Simulation summary

## orthorhombic TlAgTe [Pnma], F on the Te site, at the defect's most favorable μ limit
r2SCAN+rVV10 with HSE06 band edges results
ΔEf(q = +1) with the Fermi energy at the VBM: 1.25 eV
ΔEf(q = 0) with the Fermi energy at the VBM: 2.11 eV
ΔEf(q = -1) with the Fermi energy at the VBM: 2.27 eV

## monoclinic Ca₃Al₂P₄ [C2/c], Ni on the Al site, at the defect's most favorable μ limit
r2SCAN with HSE06 band edges results
ΔEf(q = +3) with the Fermi energy at the VBM: 2.12 eV
ΔEf(q = +2) with the Fermi energy at the VBM: 1.61 eV
ΔEf(q = +1) with the Fermi energy at the VBM: 1.41 eV
ΔEf(q = 0) with the Fermi energy at the VBM: 1.67 eV
ΔEf(q = -1) with the Fermi energy at the VBM: 2.18 eV
ΔEf(q = -2) with the Fermi energy at the VBM: 3.40 eV

## monoclinic Mg₂TeSe [Cm], F on the Te site, Wyckoff 2a (0.43, 0, 0.8), at the chemical potential limit that most favors the defect
r2SCAN+rVV10 with HSE06 band edges results
ΔEf(q = +1) with the Fermi energy at the VBM: -0.23 eV
ΔEf(q = 0) with the Fermi energy at the VBM: 2.06 eV
ΔEf(q = -1) with the Fermi energy at the VBM: 4.59 eV

## orthorhombic HgZn₃Se₄ [Pmn2₁], Zn on the Hg site, at the defect's most favorable μ limit
r2SCAN+rVV10 with HSE06 band edges results
ΔEf(q = 0) with the Fermi energy at the VBM: 0.01 eV

## Mg2GeO4 [Pnma], Ge on Mg's site, site 4c at 0.22 0.25 0.49, in the growth that favours it most
r2SCAN with HSE06 band edges results
remark: further charges may be stable
ΔEf(q = +2) with the Fermi energy at the VBM: -5.12 eV
ΔEf(q = +1) with the Fermi energy at the VBM: -1.20 eV
ΔEf(q = 0) with the Fermi energy at the VBM: 2.27 eV

## orthorhombic Rb₂CuTaSe₄ [Fddd], H in an interstitial position, at the defect's most favorable μ limit
r2SCAN+rVV10 with HSE06 band edges results
ΔEf(q = +1) with the Fermi energy at the VBM: 0.78 eV
ΔEf(q = 0) with the Fermi energy at the VBM: 2.07 eV
ΔEf(q = -1) with the Fermi energy at the VBM: 3.58 eV

## monoclinic GeSi₂O₆ [C2/c], F on the O site, 8f position, fractional coordinates 0.11, 0.12, 0.55, synthesis conditions most favouring the defect
r2SCAN with HSE06 band edges results
ΔEf(q = +1) with the Fermi energy at the VBM: -2.12 eV
ΔEf(q = 0) with the Fermi energy at the VBM: 1.82 eV
ΔEf(q = -1) with the Fermi energy at the VBM: 6.23 eV

## monoclinic BiCuO₂ [P2₁/m], O vacancy, 2e (0.8, 0.25, 0.92), under optimal growth conditions for forming this defect
r2SCAN+rVV10 with HSE06 band edges results
remark: further charges may be stable
ΔEf(q = +2) with the Fermi energy at the VBM: 0.03 eV
ΔEf(q = +1) with the Fermi energy at the VBM: 0.89 eV
ΔEf(q = 0) with the Fermi energy at the VBM: 1.68 eV

## triclinic CsSbH₂Cl₈ [P1̄], Sr on the Cs site, in equilibrium with the host's decomposition products
r2SCAN+rVV10 with HSE06 band edges results
ΔEf(q = +1) with the Fermi energy at the VBM: -1.29 eV
ΔEf(q = -1) with the Fermi energy at the VBM: 3.72 eV

## tetragonal MgZnTe₂ [P4̄m2], Co on the Mg site, at the defect's most favorable μ limit
r2SCAN+rVV10 with HSE06 band edges results
remark: further charges may be stable
ΔEf(q = +2) with the Fermi energy at the VBM: 1.07 eV
ΔEf(q = +1) with the Fermi energy at the VBM: 0.46 eV
ΔEf(q = 0) with the Fermi energy at the VBM: 0.43 eV
ΔEf(q = -1) with the Fermi energy at the VBM: 2.27 eV
ΔEf(q = -2) with the Fermi energy at the VBM: 5.68 eV

## monoclinic YSeF [P2₁/m], Br on the Se site, 2e (0.16, 0.25, 0.99), under optimal growth conditions for forming this defect
r2SCAN with HSE06 band edges results
remark: further charges may be stable
ΔEf(q = +1) with the Fermi energy at the VBM: -1.83 eV

## monoclinic Cu₂TiTe₃ [C2/m], Eu on the Cu site, 4i site, fractional coordinates 0.29, 0, 0.57, growth regime where this defect forms most readily
r2SCAN with HSE06 band edges results
remark: further charges may be stable
ΔEf(q = +2) with the Fermi energy at the VBM: 1.89 eV
ΔEf(q = +1) with the Fermi energy at the VBM: 1.66 eV
ΔEf(q = 0) with the Fermi energy at the VBM: 2.04 eV